Simulation summary

formula	symmetry	system	method	result
Pd7V	I4/mmm	uniaxial strain ε = +1% along [110]	PET-OMAD-S (machine-learned potential)	lowest optical phonon at the zone centre (negative if imaginary) 107.6 cm⁻¹
InTlLi2I4	P2/m	-	PBEsol	lowest optical phonon at the zone centre (negative if imaginary) 28.53 cm⁻¹; mean electronic relative permittivity 5.749; long-wavelength refractive index (mean over directions) 2.398
ordered RhZn0.5Mg0.5	P4/mmm	-	AM05	lowest optical phonon at the zone centre (negative if imaginary) 141.9 cm⁻¹
MoNiRu	P-6m2	-	SevenNet-0 (machine-learned potential)	lowest optical phonon at the zone centre (negative if imaginary) -81.91 cm⁻¹
ordered Cd0.5Zn0.5PbBi2	I-4	-	LDA	lowest optical phonon at the zone centre (negative if imaginary) 19.00 cm⁻¹
LiLuSTe	R-3m	-	PET-OMat-S (machine-learned potential)	lowest optical phonon at the zone centre (negative if imaginary) 52.51 cm⁻¹
Au3Pt2	R-3m	-1% biaxial strain parallel to (0001)	EAM (force field)	lowest optical phonon at the zone centre (negative if imaginary) 27.42 cm⁻¹
ordered GaP0.5As0.5	P3m1	[11-20]–[1-100] shear strain: +2.25%	PBEsol	lowest optical phonon at the zone centre (negative if imaginary) 40.01 cm⁻¹
Mn2C	Pnnm	-	r2SCAN	lowest optical phonon at the zone centre (negative if imaginary) 66.25 cm⁻¹
MgSc2GeN4	I-42m	-	PET-OMat-S+D3(BJ) (machine-learned potential)	lowest optical phonon at the zone centre (negative if imaginary) 222.7 cm⁻¹
TlZnInCl6	P312	-	PET-MAD-S 1.6 (machine-learned potential)	lowest optical phonon at the zone centre (negative if imaginary) 38.90 cm⁻¹
ZrS3	P21/m	-3% uniaxial strain along [010]	HSE06+D3(BJ)	lowest optical phonon at the zone centre (negative if imaginary) 87.29 cm⁻¹
PbGe4C	I-4m2	external pressure of 3 GPa	r2SCAN	lowest optical phonon at the zone centre (negative if imaginary) 20.82 cm⁻¹
V3Te2	I4/mmm	-	HSE06+D3(BJ)	lowest optical phonon at the zone centre (negative if imaginary) 41.29 cm⁻¹
Zn2Au2Sr	I4/mmm	-	MACE-MPA-0 (machine-learned potential)	lowest optical phonon at the zone centre (negative if imaginary) 51.27 cm⁻¹
ordered Al0.5Ga1.5NAs	P3m1	-	MACE-MPA-0 (machine-learned potential)	lowest optical phonon at the zone centre (negative if imaginary) 54.23 cm⁻¹